Experimentally, TaSe2 (phase not stated) has a bulk modulus of 44 GPa. Calculations on TaSe2 (P-6m2) with r²SCAN+rVV10 yield a rate of change of the top mode's frequency with pressure of 3.4 cm-1/GPa, a Grüneisen constant of the highest-frequency vibration of 0.46, a minimum of −∂ln ωi/∂ln V over modes with ωi ≥ 50 cm-1 of 0.14 and a B of 36 GPa.
Calculations on Ba₂GaTiS₅ (Cmc2₁, No. 36) with r²SCAN+rVV10 yield a C11 of 107 GPa, a C12 of 29.3 GPa, a C13 of 36.7 GPa, a C22 of 69.7 GPa, a C23 of 36.2 GPa and a C33 of 75.7 GPa.
With HSE06 hybrid DFT, we obtain for the Liᵢ–Hf_Si center in α-quartz SiO₂ (P3₂21, No. 154) (remark: the host may rearrange around Hf_Si–Li_i(-1); shallow levels aren't counted) a lower limit of the stable charge-state range of -1 e.
With r²SCAN+U, we obtain for Y2TiVO6 (P21/c) (at 600 K) a median MFP of heat-carrying phonons of 24 nm, a median heat-carrier speed of 3.6 km s⁻¹ and a thermal-conductivity-weighted median phonon lifetime of 4.3 ps.
With r²SCAN+U, we obtain for Nb₃W(PO₄)₆ (R3, No. 146) an electron effective mass of 6.30 mₑ.
Calculations on ScAlO3 (R-3) (on the lattice of GaAlO3) with DD-RSH-CAM yield a computed band gap Eg of 8.63 eV.
Calculations on TlHgSe (P2₁/c, No. 14) with HSE06 hybrid DFT yield a computed smallest direct band-gap energy Eg,dir of 1.38 eV and a computed Eg (with SOC) of 1.14 eV.
Calculations on CaZrB₄ (P6/mmm, No. 191) with r2SCAN meta-GGA yield a plasma energy of 4.29 eV, a square root of the mean-square Fermi velocity of 5.26 ×10⁵ m/s, an electrical resistivity times electron MFP of 15.7 ×10⁻¹⁶ Ω m², a minimum plasma frequency of 3.66 eV, an ωp,max of 4.58 eV and a figure of merit ρλ along the optimal transport axis of 14.0 ×10⁻¹⁶ Ω m².
Calculations on TiTaMnRu (P4mm) with r2SCAN meta-GGA yield a density of states at the Fermi level of 0.21 per eV per atom.
Calculations on Gd₄U₂O₁₁ (C2, No. 5) with r²SCAN+U yield a size of the spin moment per gadolinium atom with spin-orbit interaction included of 6.82 Bohr magnetons, a size of the spin moment per uranium atom with spin-orbit interaction included of 0.82 Bohr magnetons and a total spin mag. moment incl. SO coupling of 1.84 μB per formula unit.
With r2SCAN meta-GGA, we obtain for Wadsley–Roth Nb₉O₂₁(PO₄) (I4̄, No. 82) (remark: has imaginary modes; without LO-TO splitting) a highest-frequency Γ mode without LO–TO splitting of 1082 1/cm.
Calculations on 6H-perovskite Ba₃BiIr₂O₉ with r2SCAN meta-GGA yield a C11 of 175 GPa, a C12 of 84.4 GPa, a C13 of 97.4 GPa, a C22 of 173 GPa, a C23 of 92.4 GPa and a C33 of 223 GPa.